* rhombohedral LaOF: r²SCAN cell volume V (hexagonal axes, 18 atoms) 287.1 Å³
* HfZrGe2O8 (I-4m2): PET-OMat-S (machine-learned potential) unit cell volume 286.9 Å³, number of formula units Z 2
* monoclinic HfO2 (P2_1/c): SevenNet-l3i5 (machine-learned potential) conventional cell volume 140.3 Å³, number of formula units Z 4
* Y4N3 (Pm-3m): HSE06 unit cell volume (7 atoms) 116.7 Å³
* jacobsite (MnFe2O4): r2SCAN+U cell volume V (Z = 8) 621.0 Å³
* CaThSc2Si2 (P4/nmm): GGA-PBEsol cell volume 280.6 Å³, number of formula units Z 2
* CuAuIn3 (P2/m): GGA-PBEsol volume of the conventional unit cell (Z = 2) 207.8 Å³, volume per atom 20.78 Å³
* CoPt5Zn4 (P4/mmm): r²SCAN unit cell volume 140.1 Å³, number of atoms in the cell 10
* α-Al2O3 (R-3c): GGA-PBEsol cell volume V (hexagonal axes, Z = 6) 257.5 Å³
* Pb2ZrNbO6 (Fm-3m): GGA-PBE cell volume V 562.5 Å³, number of atoms in the cell 40
* B19 TiPt: GGA-PBEsol unit cell volume 60.37 Å³, number of formula units Z 2
* Ni3B (Cmcm): r²SCAN conventional cell volume 146.2 Å³, number of formula units Z 4, volume per atom 9.140 Å³
* Ir4In3Pb3 (P2/m): GGA-PBEsol cell volume (Z = 1) 204.1 Å³, volume per atom 20.41 Å³
* Cu3InO6 (Cmmm): r²SCAN conventional cell volume 207.4 Å³, number of formula units Z 2
* NaPt4Ga2 (P4_2/mnm): r²SCAN volume of the conventional unit cell (Z = 2) 238.1 Å³
* BClBrI (P2_1/m): HSE06+D3 cell volume V (Z = 2) 292.9 Å³
* Na3MnScO3F2 (P3m1): r2SCAN+U unit-cell volume (Z = 1) 120.6 Å³
* CaMgW2S8 (I-4): PET-OMAD-S (machine-learned potential) unit-cell volume 529.4 Å³, number of atoms in the cell 24
* MgZn3Se4 (P-43m): HISS cell volume V 188.4 Å³, number of atoms in the cell 8, volume per atom 23.54 Å³
* Mg3(BO3)F3 (P63/m): r2SCAN+rVV10 conventional cell volume (Z = 2) 205.6 Å³, volume per atom 10.28 Å³
* Sr3ZnS4 (P4/mmm): PET-OMat-S+D3(BJ) (machine-learned potential) volume of the unit cell (Z = 1) 197.1 Å³
* La6Ni2Ir (P21/c): r²SCAN volume of the conventional unit cell (18 atoms) 543.4 Å³, volume per atom 30.19 Å³
* Ta3W5 (Im-3m): HSE06 volume of the conventional unit cell 263.4 Å³, number of formula units Z 2, volume per atom 16.46 Å³
* SrTe2O7 (P31): r²SCAN unit-cell volume 821.4 Å³, number of atoms in the cell 60